At the r2SCAN-L level, AuIrS2 (R-3m) (+2% strain applied along the [0001] axis) shows a total energy per atom referenced to zero strain of 5.285 meV atom⁻¹ and a uniaxial stress σ (positive in tension) of 4.420 GPa.

At the r2SCAN with HSE06 band edges level, substitutional erbium on the cadmium site in Cd2GeP4Sn (I-4) (2c (0, 0.5, 0.25)) (remark: 4f levels left out) shows a charge-state transition level (+/0) referenced to the VBM of 1.39 eV and a donor ionization energy (+/0) of 0.01 eV.

According to r2SCAN+rVV10 and r2SCAN, Zn3BeTe4 (P-43m) has a largest squared electromechanical coupling factor for thickness-shear vibration of 0.2 %, a max. e31,f (clamped film) of 0.08 C/m2 and a maximum thin-film energy harvesting figure of merit of 0.1 GPa.

According to r2SCAN with spin–orbit coupling, negative charge carriers (e⁻) in orthorhombic LiMgN has a thermopower at 300 K for a doping level of 1e+18 cm⁻³ of -469 μV/K, a thermopower at 300 K for a doping level of 1e+19 cm⁻³ of -279 μV/K, a thermopower at 300 K for a doping level of 1e+20 cm⁻³ of -118 μV/K and a thermopower at 300 K for a doping level of 1e+21 cm⁻³ of -30 μV/K.

According to r²SCAN, SnP2O7 (P21/c) has a V_zz(Sn) of -3.04 ×10²¹ V/m² and a Sn-site field-gradient asymmetry parameter of 0.94.

At the r²SCAN level, Ba2AlSn3 (Cm) shows a V_zz(Al) of 0.38 ×10²¹ V/m², an Al-site field-gradient asymmetry parameter of 0.40, a magnitude of the Al quadrupole coupling constant of 1.36 MHz and a highest Al NQR frequency of 0.397 MHz.

At the r²SCAN level, K2GeS6O21 (P-3) shows an electron density-of-states effective mass of 2.3 m_0, an effective density of states in the conduction band at 300 K of 8.7e+19 cm^-3, an energy separation between the two lowest conduction bands of 0.04 eV, a hole effective mass m_h* of 16 m_0, a m_h* (DOS) of 12 m_0 and an effective valence band density of states (300 K) of 9.8e+20 cm^-3.

According to r2SCAN+rVV10 with HSE06 band edges, Se on Br's site in InBr3 (R-3) has a zero-phonon line for hole capture in charge state -1 of 2.06 eV, a Franck-Condon shift d_FC for capture of a hole by a center of charge -1 of 0.52 eV, a mean phonon energy ħω for hole capture at q = -1 of 23 meV, a Huang–Rhys factor (lower bound) for hole capture in the -1 charge state of 22.9, a classical barrier for nonradiative hole capture in charge state -1 of 1.14 eV and a vertical emission energy for radiative hole capture by the -1 state of 1.54 eV.

At the r2SCAN shifted to the HSE06 gap level, BCa2ClN2 (Pnma) shows a refractive index for 589 nm light polarised parallel to the a-axis of 1.88, a refractive index n along [010] at λ = 589 nm of 1.85 and a refractive index along the c axis at 589 nm of 2.02.

According to r²SCAN, Au2Si4Y3Zn2 (Immm) has a ρλ product along the least favorable axis of 41.4 ×10⁻¹⁶ Ω m².

According to strained cells' stresses (r2SCAN+rVV10), Cl2GeLa2 (R-3m) (temperature: 900, bands: hse06, carriers: holes, doping: 19) has a P-wave modulus (AMSET input) of 48 GPa.

According to HSE06, ε1-Cu3Ge (Pmmn) has a cell volume per atom of 13 A^3/atom.

At the r²SCAN level, CoCuPt4 (P4/mmm) shows a ⟨V_Bader⟩(Co) of 9.7 Å3, a ⟨V_Bader⟩(Pt) of 16.1 Å3 and a ⟨V_Bader⟩(Cu) of 10.0 Å3.

At the r²SCAN level, AlNi2Pt2Ti2Zn (P-4m2) shows a reflectivity (450 nm) of 49 %, a reflectivity (550 nm) of 49 %, a reflectivity (633 nm) of 47 % and a reflectivity (650 nm) of 46 %.

At the r²SCAN level, O3Te (P6322) (absolute temperature 300 K) shows a κ_L along a in a single 100 nm grain of 13 W/m·K, a phonon thermal conductivity in the b direction inside one 100 nm grain of 13 W/m·K and a κ_L ∥ c (within one 100 nm grain) of 37 W/m·K.

At the r²SCAN level, NiPt2Se4 (Fd-3m) shows a Ni 3d PDOS at E_F (states/eV/Ni atom) of 0.58, a Pt 5d PDOS at E_F (states/eV/Pt atom) of 0.13 and a Se 4p PDOS at E_F (states/eV/Se atom) of 0.18.

According to PBEsol, ordered Rb0.75K0.25I (Cmmm) (-3% biaxial strain in (001), no Poisson relaxation) has a lowest zone-centre optic mode frequency (negative when imaginary) of 18.33 cm⁻¹, a ⟨ε_∞⟩ of 2.992 and a static refractive index n(0) averaged over directions of 1.730.

According to PET-OMat-S (machine-learned potential), Cr2NiAu (P4/mmm) (+2.4% uniaxial strain along [110]) has a total energy per atom referenced to zero strain of 6.650 meV atom⁻¹ and a uniaxial stress σ (positive in tension) of 6.385 GPa.

At the HSE06 level, Ga2HfO5 (C2/m) shows a computed band gap E_g of 5.0 eV.

At the HSE06 level, CrF6H8N2 (P-3m1) shows a computed band gap E_g of 3.2 eV.

At the r²SCAN level, Au2InSb (Pm) shows an Au 5d PDOS at E_F (states/eV/Au atom) of 0.098, an In 5s PDOS at E_F (states/eV/In atom) of 0.14, an In 5p PDOS at E_F (states/eV/In atom) of 0.35, a Sb 5s PDOS at E_F (states/eV/Sb atom) of 0.057 and a Sb 5p PDOS at E_F (states/eV/Sb atom) of 0.57.

According to r²SCAN, Ca4InO5 (I4/m) has an unscreened Drude plasma energy of 2.22 eV, a lowest principal unscreened plasma frequency of 0.62 eV, a lowest bulk plasmon energy of 1.86 eV, an interband absorption onset energy of 3.80 eV, an optical transparency window width ΔE above the plasmon of 1.94 eV and an opaque-surface solar absorptance α_sol of 74 %.

According to MACE-MPA-0 (machine-learned potential), Mg2NbO6Sc (C2/m) has a modulus of rigidity (Hill average) of 86.67 GPa, an E_VRH of 221.9 GPa, a ν_VRH of 0.280, a polycrystalline longitudinal sound velocity of 8.378 km s⁻¹, an aggregate shear-wave velocity V_S of 4.631 km s⁻¹ and a θ_D from the mean sound velocity of 678.5 K.

At the r2SCAN shifted to the HSE06 gap level, Cu2HfTe3 (C2/m) shows a zero-frequency electronic refractive index of 3.59, a high-frequency dielectric constant of 12.9, a n(589 nm) of 4.00, a birefringence in the long-wavelength limit of 0.406, a Δn at 589 nm of 0.826 and an optical absorption edge at 1 μm⁻¹ (direct transitions only) of 0.79 eV.